Calculated properties

At the LDA level, monoclinic yttrium scandium tantalum oxide (YScTa2O8) (P2) shows a volume of the conventional unit cell of 135.1 Å³ and a number of atoms in the cell of 12. At the HSE06 level, tetragonal calcium copper zinc oxide (Ca7Cu8ZnO16) (P4mm) shows a conventional cell volume of 377.9 Å³ and a number of atoms in the cell of 32. According to r2SCAN, CoGa (P-31m) has a unit cell volume of 411.4 Å³ and a number of atoms in the cell of 34. According to PBEsol, rhombohedral Cd2SeTe (R3m) has a unit cell volume (hexagonal axes, 12 atoms) of 370.4 Å³. According to r2SCAN, tetragonal iron platinum indium nitride (Fe6PtInN) (I-4m2) has a cell volume V (18 atoms) of 227.2 Å³. According to r2SCAN, tetragonal calcium rhodium copper arsenide (Ca2Rh3CuAs4) (P-4m2) has a cell volume of 180.2 Å³ and a number of atoms in the cell of 10. At the WC level, orthorhombic Cu-In compound Cu2In (Cmcm) shows a cell volume of 179.1 Å³, a number of atoms in the cell of 12 and a volume per atom of 14.93 Å³. According to r2SCAN, orthorhombic Mg-Ga-Sn compound Mg3GaSn4 (Pmmm) has a unit cell volume (Z = 1) of 186.2 Å³. According to r²SCAN+rVV10, RaP3 (P21/c) has a cell volume V of 420.3 Å³ and a number of atoms in the cell of 16. According to r²SCAN+rVV10, monoclinic C14H20N2O2S (P21) has a volume of the unit cell (78 atoms) of 641.2 Å³. According to r²SCAN+rVV10, Tm3P2 (P-3m1) has a unit cell volume of 120.2 Å³ and a number of formula units Z of 1. At the r2SCAN level, orthorhombic aluminum lead niobium oxide (AlPb2NbO6) (Amm2) shows a cell volume (Z = 2) of 246.1 Å³.